Crystal & Symmetry & Case & Method & Remark & Result \\
\hline
RhPdZn₂ & P4/mmm & - & r2SCAN & - & average QTAIM atomic volume of Rh 16.6 Å3; average QTAIM atomic volume of Pd 16.1 Å3; average QTAIM atomic volume of Zn 10.7 Å3 \\
lithium hexafluorotantalate & C2/m & - & PBEsol+U & - & average electronic part of the relative permittivity 2.136; mean long-wavelength refractive index 1.462 \\
Sn₂CdSeTe₂ & C2 & - & PET-OMat-S (machine-learned potential) & - & volume 29.9 Å3/atom \\
amorphous TiO₂–HfO₂–Al₂O₃ (43.8 mol% TiO₂, 37.9 mol% HfO₂, 18.3 mol% Al₂O₃) & - & - & r2SCAN+rVV10 & a learned potential made the glass & 300 K min. thermal conductivity (Cahill-Pohl) 1.1 W/(m·K); κ_min (Cahill-Pohl, high-T limit) 1.3 W/(m·K); vL 5.82 km/s; transverse speed of sound 2.99 km/s \\
Rb₄Br₂IClF₄ & Amm2 & lattice fixed to that of Cs₄Br₂IClF₄ & DD-PBE0 & - & calculated band gap 5.71 eV \\
MoRu₃Ga₂ & P4/mmm & - & r2SCAN & - & plasma energy 5.41 eV; root-mean-square Fermi velocity 4.65 ×10⁵ m/s; ρ·λ 8.70 ×10⁻¹⁶ Ω m²; smallest intraband plasma frequency 3.55 eV; ωp,max 6.13 eV; best-axis ρλ 6.74 ×10⁻¹⁶ Ω m² \\
K₂NaAgF₆ & Fm3̄m & - & r2SCAN & - & electron DOS effective mass 3.7 m_0; effective density of states in the conduction band at 300 K 1.8e+20 cm^-3; energy of the next same-spin conduction band above the lowest conduction band 0.12 eV; effective mass of a hole (m*h) 11 m_0; hole density-of-states effective mass 11 m_0; effective density of states in the valence band at 300 K 9.6e+20 cm^-3 \\
VPdCu & P4/nmm & - & r2SCAN & - & E_f -0.13 eV atom⁻¹ \\
β-Ga₂O₃/β-Ga₀.₅Al₁.₅O₃ heterostructure on a (2̄01) β-Al₀.₅Ga₁.₅O₃ substrate & - & - & a dielectric-dependent hybrid + SOC & - & CBM of β-Ga0.5Al1.5O3 relative to β-Ga2O3 1.236 eV; calculated band gap of β-Ga₂O₃ 5.163 eV; calculated band gap of β-Ga0.5Al1.5O3 6.791 eV \\
rhombohedral SmOF & - & Mg on Sm's site, in the growth that favours it most & r2SCAN with HSE06 band edges & further charges may be stable & E_form (EF at midgap) 0.78 eV \\
Sr2Rh5Bi4 & Fmmm & - & r2SCAN & - & ε1 at 633 nm 0.53; imaginary part of the dielectric function at 633 nm 15 \\
AgTaSe₃ & Cmcm & - & r2SCAN & - & E_f -0.61 eV atom⁻¹ \\